DFT results

According to r2SCAN, orthorhombic strontium lanthanum gold silicide SrLaAuSi3 [Fmmm] has an unscreened Drude plasma frequency ħω_p of 2.89 eV, a lowest of the three principal unscreened plasma energies of 2.60 eV, a position of the lowest plasmon resonance of 13.29 eV, an absorptance averaged over the solar spectrum in the opaque limit of 55 %, a T_lum (film thickness 10 nm) of 27 % and a hyperbolic bandwidth of 0.00 eV.

According to MS2, YZnGa [P63mc] (at 12 GPa) has an electronic density of states near the Fermi level (within about 0.2 eV) of 0.164 states/eV per atom.